Simulation summary

| formula | space group | method | result |
|---|---|---|---|
| monoclinic SrSb₃ | #12 | DFT-r2SCAN | volume of the unit cell (Z = 4) 528.0 Å³ |
| orthorhombic Pb₂SnNb₃O₉ | #65 | DFT-PBEsol | unit cell volume 393.2 Å³; number of atoms in the cell 30 |
| rhombohedral ScIn₃O₆ | #146 | SevenNet-l3i5+D3(BJ) (machine-learned potential) | volume of the unit cell (hexagonal axes, Z = 3) 381.1 Å³ |
| rhombohedral Sc₂Rh₃Ir₃B | #160 | DFT-r2SCAN | cell volume V (hexagonal axes, 27 atoms) 382.6 Å³; volume per atom 14.17 Å³ |